First-principles data

monoclinic SnGe₂Te₃ [Cm] was studied in MACE-MPA-0 (machine-learned potential), where its cell volume V (12 atoms) equals 364.3 Å³.
Within r2SCAN, Co2FePdSe6 [R3] is found to have a unit cell volume (hexagonal axes) of 537.6 Å³, a number of formula units Z of 3 and a volume per atom of 17.92 Å³.
orthorhombic SnAgTe₂ [Pmmn] was studied in r2SCAN, where its unit-cell volume (Z = 2) equals 223.0 Å³ and its volume per atom equals 27.87 Å³.
Within r2SCAN, SrSO [Imm2] is found to have a volume of the unit cell (Z = 2) of 126.6 Å³.
rhombohedral Np₃YRb₄Se₈ [R3̄m] was studied in r2SCAN+rVV10, where its unit cell volume (hexagonal axes) equals 1517 Å³ and its number of atoms in the cell equals 48.
Within r2SCAN, tetragonal GaPt₃Ca₂Si₄ [P4̄m2] is found to have a cell volume V (10 atoms) of 175.1 Å³.
tetragonal CuRh₂Zr₃ [P4/mmm] was studied in PBEsol, where its volume of the unit cell (Z = 1) equals 102.5 Å³.
HfN [P63/mmc] was studied in PBEsol, where its unit cell volume (4 atoms) equals 45.34 Å³.
C4H3Cl2NS [P21/c] was studied in PET-OMAD-S+D3(BJ) (machine-learned potential), where its conventional cell volume (Z = 4) equals 594.7 Å³.
SnPb3Se3Te [Pm] was studied in LDA, where its conventional cell volume equals 225.7 Å³ and its number of formula units Z equals 1.
tetragonal In₃LiCo₄ [P4/mmm] was studied in r2SCAN+rVV10, where its volume of the conventional unit cell equals 113.0 Å³, its number of atoms in the cell equals 8 and its volume per atom equals 14.12 Å³.
cubic Ni₄PtNb [F4̄3m] was studied in r2SCAN-L, where its unit cell volume equals 296.4 Å³, its number of formula units Z equals 4 and its volume per atom equals 12.35 Å³.